Ag2MgMn2O6 [R-3] by r2SCAN+U -> ΔHf -1.61 eV per atom
Pd2NiAu (11-20) [R-3m], 8.3 Å film by r2SCAN+rVV10 (remark: doubtful: it includes the strain energy of another functional's geometry) -> specific surface energy 1.97 J m⁻²
perovskite CaSnO3(100) covered by SiC(110) [F-43m] by r2SCAN+rVV10 with HSE06 band edges -> band offset VBM(film) − VBM(substrate) 2.48 eV, band offset CBM(film) − CBM(substrate) 0.498 eV
ordered MgTe0.5S0.5 [I-42d] by r2SCAN+rVV10 and r2SCAN -> maximum thickness-shear electromechanical coupling coefficient k² 3.7 %, maximum e31,f 0.25 C/m2, maximum harvesting FOM (e31,f)²/(ε_0ε_r) 1.0 GPa
Y2Pt4In3Ge [P-4m2] by r2SCAN -> shear modulus of elasticity 31.9 GPa, elastic modulus 87.8 GPa, Poisson's ratio σ 0.38, density ρ 11 g/cm^3, hydrostatic bulk modulus 119 GPa, A^U 0.56
ZnCoFe4O8 [F-43m] by r2SCAN+U -> phonon mean free path at 50% cumulative lattice thermal conductivity at 300 K (BTE, r2SCAN+U) 187.2 nm, Γ_4ph/Γ_total of heat-carrying phonons at 300 K (r2SCAN+U, BTE) 4.6 %, proportion of r2SCAN+U κ_lat remaining with grain-boundary scattering in 50 nm grains at 300 K 30.8 %
LaTiO3 [R-3c] by HSE06 -> calculated band gap 1.95 eV [experimental value: LaTiO3 (perovskite): band gap 0.2 eV (Mott insulator)]
chalcopyrite CdGeAs2 [I-42d], lithium-for-cadmium substitution (Li(Cd)) by DD-RSH-CAM -> trap level Et − Ev (0/1-) 0.01 eV, trap depth Ec − Et (0/1-) 0.58 eV
Zr6RhPd [R-3] by r2SCAN -> calculated band gap 0.00 eV
ordered LiBaP0.5As0.5 [P-6m2] by SCAN+rVV10 (remark: doubtful) -> effective mass of electrons 0.30 mₑ
RbSbCl3F [P1] by HSE06 -> calculated band gap 4.60 eV
Na2AgMgF6 [P2_1/c] by r2SCAN -> TCW -3.4 K